| Crystal | Space group | Case | Method | Remark | Result |
|---|---|---|---|---|---|
| InAs0.1875P0.8125/In0.75Al0.25P on InP(001) | - | - | HSE06 + SOC | - | conduction-band offset (In$_{0.75}$Al$_{0.25}$P minus InAs$_{0.1875}$P$_{0.8125}$) 0.419 eV; valence-band offset (InAs$_{0.1875}$P$_{0.8125}$ minus In$_{0.75}$Al$_{0.25}$P) 0.174 eV; computed energy gap of InAs$_{0.1875}$P$_{0.8125}$ 1.17 eV; computed energy gap of In$_{0.75}$Al$_{0.25}$P 1.76 eV |
| trigonal CHf$_{4}$In$_{2}$N | P-3m1, #164 | - | DFT (r2SCAN) | - | λ at the reflectance dip 580 nm; R$_{min}$ at the reflectivity dip 50 % |
| monoclinic O$_{6}$Se$_{2}$V | P2$_{1}$/c, #14 | temp. 600 K | r2SCAN+U | - | frequency ω at which the normalized cumulative κ$_{L}$ reaches 50% 49 cm^-1; frequency ω at which the normalized cumulative κ$_{L}$ reaches 90% 235 cm^-1 |
| monoclinic Ga$_{3}$LaO$_{6}$ | P2$_{1}$/c, #14 | NSP calculation | r2SCAN+U | - | enthalpy of formation -2.6 eV atom⁻¹ |
| monoclinic CrO$_{6}$PbSe | C2, #5 | - | DFT (r2SCAN) | - | ΔE to next VB (same spin) 0.32 eV |
| tetragonal NbSiV | P4/nmm, #129 | - | DFT (r2SCAN) | - | enthalpy of formation -0.7 eV atom⁻¹ |
| C6H18MnN4Se3Sn | P-1 | - | r2SCAN+rVV10 | - | m$_{h}$* along c 5.0 m_e |
| Pd₂SmSi | Pnma | - | DFT (r2SCAN) | - | unscreened free-electron (Drude) plasma energy 2.35 eV; lowest unscreened intraband plasma energy over electric-field directions 1.73 eV; lowest plasmon excitation energy 14.58 eV; Q$_{LSP}$ (−ε′/ε″) at 633 nm 0.01; solar absorptance α$_{s}$ (opaque) 46 %; luminous transmittance T$_{lum}$ for a 10 nm thin film 25 % |
| rhombohedral As$_{2}$BiH$_{3}$Sr$_{3}$Zn$_{3}$ | R3, #146 | at a pressure of 5 GPa | DFT (r2SCAN) | - | computed direct gap E$_{g}$,dir 1.653 eV |
| rhombohedral SZO | R-3c, #167 | - | HSE06+BSE | - | E$_{b}$ (lowest direct exciton) 0.610 eV; real part of the complex refractive index at 589 nm with excitonic effects 2.117 |
| monoclinic BaO$_{9}$RbScSi$_{3}$ | P2$_{1}$/c, #14 | rubidium antisite on the barium site, in the growth environment that most promotes this defect | r2SCAN with HSE06 band edges | further charges may be stable | E$_{form}$ at the VBM (q = 0) 0.78 eV; E$_{form}$ at the VBM (q = -1) 2.31 eV |
| aluminum nitride | - | titanium on the aluminum site adjacent to yttrium on the aluminum site | PBE0 | - | (+/0) CTL above the VBM 3.92 eV; (0/-) CTL above the VBM 5.25 eV |
| monoclinic La$_{4}$N$_{2}$PtTe$_{2}$ | C2/m, #12 | - | r2SCAN+rVV10 shifted to the HSE06 gap | - | refractive index n for 589 nm light polarised at 4° to the c axis 3.35; n(589 nm) nearly ⊥ bc 3.67; real part of the refractive index for E ∥ b at 589 nm 3.80 |
| Cs2KMn2F7 | I4/mmm | - | PBE+U | - | cell parameter a 4.342 Å; c 23.45 Å |
| rhombohedral B$_{2}$InO$_{6}$Y(0001) | R-3, #148 | a half layer of In termination above BO$_{3}$ | DFT (r2SCAN) | - | computed surface band gap 3.60 eV |
| monoclinic CuF$_{5}$Hg | C2/m, #12 | silver on the mercury site, on 1 of 4 sublattice sites | PET-OMat-S (machine-learned potential) | - | substitution energy 0.5 eV |
| CsBaPuO4 | I4mm | - | hybrid DFT (HSE06) | - | computed bandgap energy 2.8 eV |
| orthorhombic Fe$_{2}$Ni$_{3}$Pt$_{3}$ | Pmmm, #47 | - | DFT (r2SCAN) | - | net magnetic moment μ 1.3 Bohr magnetons per atom |
| tetragonal AsCa$_{2}$NSr | P4/mmm, #123 | - | hybrid DFT (HSE06) | - | computed direct gap E$_{g}$,dir 1.060 eV; directionally averaged hole effective mass (harmonic mean) 0.220 m_e |
| stannite copper manganese tin sulfide | I-42m, #121 | temp. 300 K | DFT (r2SCAN) | - | a-axis lattice thermal conductivity 6.8 W/mK; κ$_{lat}$ (b axis) 6.8 W/mK; lattice thermal conductivity κ$_{l}$ in the c direction 6.5 W/mK |
| orthorhombic indium(III) phosphate | Cmmm, #65 | +5.4% shear, axes [010] and [100] | DFT-PBEsol | - | E(ε) − E(0) 3.399 meV per atom; shear stress component 2.242 GPa |
| rhombohedral AsSY$_{2}$ | R-3m, #166 | - | DFT (r2SCAN) | - | plasma frequency along the a axis 4.9 eV; plasma frequency ω$_{p}$ along c 5.2 eV |
| tetragonal Al$_{3}$Ni$_{2}$Rh | P4/mmm, #123 | - | DFT (r2SCAN) | - | reflectivity (450 nm) 40 %; reflectivity (550 nm) 41 %; reflectivity (633 nm) 49 %; reflectivity (650 nm) 52 % |
| monoclinic Ga$_{2}$Na$_{8}$O$_{7}$ | P2$_{1}$/c, #14 | native oxygen interstitial, in the growth environment that most promotes this defect | r2SCAN with HSE06 band edges | - | E$_{form}$ at the VBM (q = +1) 0.65 eV; E$_{form}$ at the VBM (q = 0) 1.26 eV; E$_{form}$ at the VBM (q = -1) 3.87 eV; E$_{form}$ at the VBM (q = -2) 6.69 eV |